PbO (Pnma, no. 62) was studied in DFT-r2SCAN, where its net magnetic moment equals 0.00 μB/formula unit.
Within DFT-PBEsol, La₄Ac₂O₆Te₃ (I4/mmm, no. 139) is found to have a net magnetic moment of 0.00 μB/formula unit.
ScMg₃TiSb₄ (P3, no. 143) was studied in r²SCAN+rVV10, where its net magnetic moment equals 0.00 μB/formula unit.
Within DFT-r2SCAN, MgIn5S8 (R-3m) is found to have a net magnetic moment of 0.00 μB/formula unit.
VSi₄C₅ (P3m1, no. 156) was studied in HLE17 (remark: another spin order may be lower), where its net magnetic moment equals 1.03 μB/formula unit.
LaMnO₃ (R3̄c, no. 167) was studied in DFT-PBE, where its net magnetic moment equals 4.00 μB/formula unit.
Within DFT-r2SCAN, CuNiF4 (Cmmm) (remark: other calculations of this phase find no net moment) is found to have a net magnetic moment of 3.00 μB/formula unit.
NiMnFe₂O₆ (R3, no. 146) was studied in r²SCAN+U, where its net magnetic moment equals 5.0 μB/formula unit.
Within LAK, Ca2Co3As4 (P4mm) (remark: another spin order may be lower) is found to have a net magnetic moment of 3.14 μB/formula unit.
CoAg (R-3m) was studied in BLYP (remark: another spin order may be lower), where its net magnetic moment equals 1.66 μB/formula unit.
Within DFT-r2SCAN, RbLi6NbO6 (R-3m) is found to have a net magnetic moment of 0.00 μB/formula unit.
Zn2Sc2O5 (Pca21) was studied in DFT-r2SCAN, where its net magnetic moment equals 0.00 μB/formula unit.